First-principles data

Compound & Symmetry & Functional & Result \\
\hline
PbCdSe2 & R3m & LDA & lowest optical phonon at the zone centre (negative if imaginary) 31.51 cm⁻¹ \\
Ca2 Ga1 Ir4 P3 & P-4m2, tetragonal & r²SCAN & states at the Fermi level per eV per atom of its element (Ca 3d) 0.21; states at the Fermi level per eV per atom of its element (Ir 5d) 0.28; states at the Fermi level per eV per atom of its element (Ga 4s) 0.047; states at the Fermi level per eV per atom of its element (Ga 4p) 0.30; states at the Fermi level per eV per atom of its element (P 3p) 0.18 \\